{"formula": "monoclinic Cu11Mn3", "sg": "C2/m", "xc": "SevenNet-l3i5 (machine-learned potential)", "cell volume [Å³]": 343.9, "number of formula units Z": 2}
{"formula": "orthorhombic Zn2Pt3Sr3", "sg": "Cmcm", "xc": "DFT (r2SCAN)", "conventional cell volume (32 atoms) [Å³]": 739.2}
{"formula": "monoclinic InTlNa2I4", "sg": "P2/m", "xc": "DFT (r2SCAN)", "unit cell volume (8 atoms) [Å³]": 308.1}
{"formula": "tetragonal Ni8Rh4W3Nb", "sg": "I4/mmm", "xc": "DFT (r2SCAN)", "conventional cell volume (Z = 2) [Å³]": 404.5}
{"formula": "orthorhombic ZnAg2GeS2Te2", "sg": "Fmm2", "xc": "HISS", "unit cell volume [Å³]": 823.8, "number of atoms in the cell": 32}
{"formula": "Sn3MoO6", "sg": "P21/c", "xc": "r2SCAN+rVV10", "volume of the conventional unit cell [Å³]": 1169, "number of atoms in the cell": 80}
{"formula": "monoclinic Tl2Ag5In5S12O48", "sg": "P2/m", "xc": "hybrid DFT (HSE06)", "unit cell volume (Z = 1) [Å³]": 1066}
{"formula": "monoclinic ordered Sn0.5Ge0.5", "sg": "P2_1", "xc": "hybrid DFT (HSE06)", "unit-cell volume (12 atoms) [Å³]": 307.9, "volume per atom [Å³]": 25.66}
{"formula": "hexagonal chromium phosphide (CrP)", "sg": "P6_3/mmc", "xc": "DFT (LDA)", "unit cell volume (Z = 2) [Å³]": 46.57, "volume per atom [Å³]": 11.64}
{"formula": "mawsonite (SnFe2Cu6S8)", "xc": "DFT (r2SCAN)", "volume of the unit cell [Å³]": 304.8, "number of formula units Z": 1}
{"formula": "tetragonal PtMnZr", "sg": "P4/nmm", "xc": "MS1", "remark": "not the ground state", "unit cell volume [Å³]": 105.6, "number of atoms in the cell": 6}
{"formula": "monoclinic BiEu3Sb5", "sg": "P2_1/m", "xc": "PBE+U", "volume of the unit cell (18 atoms) [Å³]": 559.6, "volume per atom [Å³]": 31.09}
{"formula": "BiNbO4", "sg": "Pnna", "xc": "r2SCANh", "unit cell volume [Å³]": 333.4, "number of formula units Z": 4}
{"formula": "cubic GdLiRb2Cl6", "sg": "Fm-3m", "xc": "DFT (r2SCAN)", "unit cell volume (40 atoms) [Å³]": 1126}
{"formula": "cubic ZnDy", "sg": "Pm-3m", "xc": "DFT-PBE", "cell volume V [Å³]": 47.20, "number of atoms in the cell": 2}
{"formula": "hexagonal SnRhTa", "sg": "P-62m", "xc": "r2SCAN+rVV10", "volume of the unit cell [Å³]": 153.7, "number of atoms in the cell": 9}
{"formula": "K2PrSbS4", "sg": "P-1", "xc": "r2SCAN+rVV10", "volume of the unit cell [Å³]": 881.3, "number of formula units Z": 4, "volume per atom [Å³]": 27.54}
{"formula": "MgSnF6", "sg": "Fm-3m", "xc": "DFT-PBEsol", "conventional cell volume [Å³]": 495.2, "number of atoms in the cell": 32}
{"formula": "monoclinic Ni3Pt5Fe2", "sg": "C2/m", "xc": "DFT-PBEsol", "cell volume V (20 atoms) [Å³]": 262.0}
{"formula": "trigonal Cu3CsO2", "sg": "P-3m1", "xc": "DFT (r2SCAN)", "volume of the unit cell [Å³]": 126.2, "number of formula units Z": 1}
{"formula": "rhombohedral CoW", "sg": "R-3m", "xc": "EAM (force field)", "unit cell volume (hexagonal axes) [Å³]": 86.40, "number of atoms in the cell": 6}
{"formula": "cubic AlCu7", "sg": "Fm-3m", "xc": "DFT (r2SCAN)", "unit-cell volume (32 atoms) [Å³]": 376.8}
{"formula": "rhombohedral potassium niobate", "xc": "PET-OMAD-S (machine-learned potential)", "unit cell volume (hexagonal axes, Z = 3) [Å³]": 193.0}
{"formula": "cubic SnCoMnZr", "sg": "F-43m", "xc": "HISS", "unit cell volume [Å³]": 238.0, "number of formula units Z": 4}